compound; space group; theory; remark; result
BaMgBiCl; P4/nmm; RPBE; -; "volume of the unit cell 304.0 Å³; number of formula units Z 2"
BaZnCd6; No. 123; DFT-LDA; -; "volume of the unit cell (Z = 1) 188.6 Å³; volume per atom 23.57 Å³"
Cr2S3; No. 167; DFT (r2SCAN); -; volume of the unit cell (hexagonal axes, Z = 6) 513.3 Å³
Sn2Ge9Pb; No. 156; DFT (PBEsol); -; "volume of the unit cell 314.5 Å³; number of atoms in the cell 12"
Cs2MgGe4; No. 44; DFT (r2SCAN); -; "volume of the unit cell 576.1 Å³; number of formula units Z 2; volume per atom 41.15 Å³"
V2In; No. 139; DFT (PBEsol); -; "volume of the unit cell 93.22 Å³; number of atoms in the cell 6; volume per atom 15.54 Å³"
In4AlGaAs4Sb2; No. 1; DFT (PBEsol); doubtful: it relaxed to a cell whose proportions differ from the given one's by over 8%; "volume of the unit cell 338.6 Å³; number of atoms in the cell 12"
In3GaSbPAs2; No. 8; SevenNet-l3i5 (machine-learned potential); -; "volume of the unit cell 463.2 Å³; number of formula units Z 2; volume per atom 28.95 Å³"
Ti4CdSiC2; P-6m2; DFT (r2SCAN); -; volume of the unit cell (Z = 1) 111.0 Å³
Nb2In; No. 11; DFT (PBEsol); doubtful: it relaxed to a cell whose proportions differ from the given one's by over 8%; volume of the unit cell (6 atoms) 111.4 Å³
CsSiS3; No. 2; HISS+SOC; doubtful: the cell's symmetry or starting geometry may have kept it from a lower structure; "volume of the unit cell (10 atoms) 280.3 Å³; volume per atom 28.03 Å³"
RbCaH2F; No. 123; PET-MAD-S 1.6 (machine-learned potential); -; volume of the unit cell (5 atoms) 90.33 Å³
Mn3Ru3AsP2; P-6; PET-OMat-S (machine-learned potential); -; volume of the unit cell (9 atoms) 122.5 Å³
BaTiO3; No. 217; DFT (r2SCAN); -; volume of the unit cell (40 atoms) 518.4 Å³
K2Te; No. 194; DFT (r2SCAN); -; "volume of the unit cell 226.7 Å³; number of atoms in the cell 6"
SrEuRu4P4; P4/mmm; DFT (r2SCAN); -; volume of the unit cell (10 atoms) 179.5 Å³
TiPtNi2; No. 123; hybrid DFT (HSE06); -; "volume of the unit cell 50.40 Å³; number of atoms in the cell 4"
Mg4Pd3Sn8; P-4m2; DFT (r2SCAN); -; volume of the unit cell (15 atoms) 341.8 Å³
Rb3Zn2F9; No. 167; DFT (r2SCAN); -; volume of the unit cell (hexagonal axes, Z = 6) 1321 Å³
Fe2CoNi5; Pmmm; MEAM (force field); -; "volume of the unit cell 89.97 Å³; number of atoms in the cell 8"
Sr3SiSe; No. 74; DFT (PBEsol); -; "volume of the unit cell 715.5 Å³; number of atoms in the cell 20"
Zr2Rh; I4/mmm; MACE-MPA-0 (machine-learned potential); -; "volume of the unit cell (Z = 2) 116.5 Å³; volume per atom 19.42 Å³"
V4Pd3AuNi16; No. 215; PET-OMat-S (machine-learned potential); -; volume of the unit cell (Z = 1) 288.0 Å³
Sc3Co6AlIn2; No. 12; BEEF-vdW; -; "volume of the unit cell 349.7 Å³; number of atoms in the cell 24; volume per atom 14.57 Å³"